| crystal | space group | functional | remark | formation energy [eV/atom] |
|---|---|---|---|---|
| Ba2WRe2O12 | P-1 | r2SCAN | - | -2.41 |
| LaMg3Ir | P21/m | r2SCAN | - | -0.37 |
| YGaO3 | C2/c | r2SCAN | - | -2.98 |
| YSi2 | P6/mmm | HSEsol | - | -0.58 |
| YTaPt2Sn2 | I-42d | r2SCAN | - | -0.92 |
| Y3Zr4O12F | R3 | HSE06 | - | -3.71 |
| NiPS | P213 | r2SCAN | - | -0.42 |
| ordered Hg0.25Cd0.25Zn0.5Se | Pmm2 | LDA | doubtful: it includes the strain energy of another functional's geometry | -0.49 |
| Re4Fe2PtNi3 | P4mm | PBEsol | - | 0.12 |
| InPS4 | I-4 | B3LYP | - | -0.45 |
| Mg2AsPSe6 | R3 | r2SCAN+rVV10 | - | -0.67 |
| ScSb3Te6 | P-3m1 | r2SCAN+rVV10 | - | -0.39 |